Computed values

Within r²SCAN, SrAg₄Ge₂ (Cmmm) is found to have a formation energy of -0.22 eV per atom.
Within r²SCAN+rVV10, PdSnTe₃ (R3̄m) is found to have an energy above competing phases of 9 meV/atom and a cohesive energy of 3.40 eV/atom.
C₂₀H₂₂MnN₁₂O₄ (P1̄) was studied in r²SCAN+rVV10, where its magnetisation equals 0.11 T.
Within r²SCAN, La₄Ni₃PtSi₄ (C2) is found to have a density of 6.885 g/cm³, a mean distance to the nearest neighbour of 2.610 Å, a lattice constant a of 5.956 Å, a lattice constant b of 14.13 Å, a lattice constant c of 5.957 Å and a β of the conventional cell of 90.87 °.